crystalline Mo3HfN4/Al2O3 interface, with 7 O/nm² at the interface by r²SCAN (remark: a learned potential made the glass; this method failed its lab check) → effective work function 4.484 eV
Bi2Al4O9 (010)/Bi2SiO5 (100) interface by r²SCAN+rVV10 → minimum distance across the interface d_min 2.21 Å, dipole-induced potential shift at the interface -2.68 eV
Cd2GeSiP4 (space group I-4, No. 82), neutral vacant Si site, at the Si-rich extreme by r²SCAN (remark: ends as P on Si's site beside a vacancy of P) → change in total magnetic moment 0.0 μ_B
Sr3Ga3Ge2SbO14 (space group P321, No. 150), (0001) plane strained biaxially by +1.5% by HSE06 → calculated band gap 4.94 eV
Ba5Ga6H2 (space group P-3c1, No. 165) by r²SCAN → E above hull 0.0 meV per atom, atomisation energy per atom 3.05 eV per atom, density 4.85 g/cc
double perovskite Sr2NiTeO6 (space group C2/m, No. 12) by HSE06 → largest sphere-integrated Ni moment magnitude 1.73 μ_B
SrScS2Cl (space group C2/m, No. 12) by r²SCAN (remark: without LO-TO splitting) → top zone-centre optical mode 342 1/cm
SnNb2O6 (space group C2/c) by r²SCAN → mean force-constant self-term for Sn 133 N/m, mean force-constant self-term for Nb 479 N/m, mean force-constant self-term for O 203 N/m